Simulation summary

K2NaCoF6 (Fm-3m) by r2SCAN meta-GGA → cell volume (Z = 4) 532.4 Å³
LiPO₂ (P2₁/m) by PBEsol+D3(BJ) (remark: doubtful: it relaxed to a cell whose proportions differ from the given one's by over 8%) → cell volume (Z = 2) 88.70 Å³
Cs₃LiPb₄ (P4̄m2) by r2SCAN meta-GGA → cell volume 379.6 Å³, number of atoms in the cell 8, volume per atom 47.45 Å³
PdNi3 (Pmmm) by PET-OMat-S (machine-learned potential) → cell volume (Z = 1) 48.03 Å³
Y8RuZn2 (C2/m) by r2SCAN meta-GGA → cell volume (Z = 2) 584.8 Å³
MgZrAs₂Se₆ (P1) by r2SCAN+rVV10 → cell volume 256.3 Å³, number of formula units Z 1
Si₇C₄Ge₃ (Imm2) by DFT (PBEsol) → cell volume 393.5 Å³, number of formula units Z 2, volume per atom 14.05 Å³
CoPdNi₄ (P3m1) by HISS (remark: doubtful: the cell isn't fully relaxed) → cell volume (Z = 1) 76.90 Å³, volume per atom 12.82 Å³
Mg₉InAl₂ (P4/mmm) by SG4 → cell volume 253.5 Å³, number of formula units Z 1, volume per atom 21.13 Å³
Nb₂V₂W₃ (C2/m) by r2SCAN meta-GGA → cell volume 220.4 Å³, number of atoms in the cell 14
TiSiO₃ (C2/m) by r2SCAN+U+rVV10 → cell volume (Z = 4) 244.0 Å³
Pt2Si (P-62m) by r2SCAN meta-GGA → cell volume (Z = 3) 131.4 Å³
VO₂ (P4/nmm) by r2SCAN meta-GGA → cell volume 62.34 Å³, number of atoms in the cell 6
Pb2LuSbO6 (C2/m) by r2SCAN meta-GGA → cell volume (20 atoms) 280.0 Å³
monoclinic CuO by r2SCAN+U+rVV10 → cell volume (Z = 4) 82.40 Å³
H₃GaNF₃ (Aem2) by PBEsol+D3(BJ) → cell volume (32 atoms) 279.8 Å³
IrSe₂ (Pnma) by SCAN → cell volume 467.5 Å³, number of atoms in the cell 24
TaNbI₆Br₂ (C2) by r2SCAN+rVV10 → cell volume 685.6 Å³, number of formula units Z 2, volume per atom 34.28 Å³
SrSnC (P4/nmm) by DFT (PBEsol) → cell volume (Z = 2) 133.7 Å³
Ba₈Sb₃As (Amm2) by r2SCAN+SOC → cell volume (24 atoms) 1018 Å³, volume per atom 42.40 Å³
AgSeSTaO7 (Ama2) by rev-vdW-DF2 → cell volume (44 atoms) 612.2 Å³
Mg4CI4 (I4/mmm) by SevenNet-l3i5 (machine-learned potential) (remark: doubtful: it relaxed to a cell whose proportions differ from the given one's by over 8%) → cell volume (Z = 2) 437.6 Å³, volume per atom 24.31 Å³
Dy2SeS2 (Immm) by r2SCAN+rVV10 → cell volume (10 atoms) 271.3 Å³
Zr₄C₃O (R3̄m) by SevenNet-0 (machine-learned potential) → cell volume (hexagonal axes) 310.3 Å³, number of atoms in the cell 24